{"compound": "Li3In2", "space_group": "R-3m", "method": "PBEsol", "basal-plane resistivity due to electron-phonon scattering at 300 K [μΩ·cm]": 10.10, "ρc (phonon-limited, 300 K) [μΩ·cm]": 15.70, "electron-phonon coupling constant λ": 0.314, "300 K electron mean free path [nm]": 14.84}
{"compound": "C₂TaZr", "space_group": "P4/mmm", "method": "PBEsol", "basal-plane resistivity due to electron-phonon scattering at 300 K [μΩ·cm]": 18.19, "ρc (phonon-limited, 300 K) [μΩ·cm]": 14.49, "electron-phonon coupling constant λ": 0.580, "300 K electron mean free path [nm]": 6.338}